DFT results

Compound, Space group, Theory, Remark, Net moment [μB/formula unit]
VBiSe₄, P6̄m2, r²SCAN+rVV10, another spin order may be lower, 1.03
monoclinic dysprosium niobate, -, r2SCAN, 4f moments left out, 0.00
cubic zirconium trialuminide, -, LDA, -, 0.00
Y4MnRe5Ni2Si8, I-42m, r2SCAN, another spin order may be lower, 3.15
CoSm₂BaO₅, Immm, r²SCAN+U, 4f moments left out, 0.00
chalcopyrite MgGeSb₂, -, r2SCAN, -, 0.00
Ni₂Pd, C2/c, PBEsol, another spin order may be lower, 1.69
lanthanum vanadite, Pnma, r²SCAN+U+rVV10, -, 0.00
AlScCO, R3̄m, HSE06, -, 0.00
Ni₂Sc₃Si₃, Cmcm, r2SCAN, -, 0.00
zinc sulfate, P1̄, r2SCAN, -, 0.00
Na6MgO4, P63mc, r2SCAN, -, 0.00
PdSe4, P-1, r²SCAN+rVV10, -, 0.00
DyNi2B2, C2/c, r2SCAN, 4f moments left out, 0.00
Ba₂NbO₉P₂F, P2₁, r2SCAN, -, 0.00
FeHfNO, R3m, PBEsol, another spin order may be lower, 3.0
NbVO₄, Pmma, r²SCAN+D3(BJ)-ATM, another spin order may be lower, 1.64
Rb2MnC2O6, Fdd2, r2SCAN, -, 0.00
Ba₂NaSiO₄F, I4/mcm, r2SCAN, -, 0.00
C₂₈H₁₈Cl₆Cu₂N₂O₁₆, P1̄, r²SCAN+rVV10, -, 0.00
Ni₄Au₅Pd, Cmmm, r2SCAN, another spin order may be lower, 2.89
Co₂La₂O₃S₂, I4/mmm, WC, not the ground state, 5.80
TaMnCo2, Fm-3m, PBEsol, -, 5.74
PtIrW, Imm2, r2SCAN, -, 0.00